Formula; Symmetry; Theory; Remark; Net moment [μB per formula unit]
pyrite-type magnesium ditelluride; Pa3̄, no. 205; r²SCAN+rVV10; -; 0.00
MnCo₆Ga₆; Immm, no. 71; PBEsol; another spin order may be lower; 7.97
Sc₅Mg; Cm, no. 8; r²SCAN; -; 0.00
C₆H₂₀FeN₁₄O₈; P1̄, no. 2; r²SCAN+rVV10; -; 4.00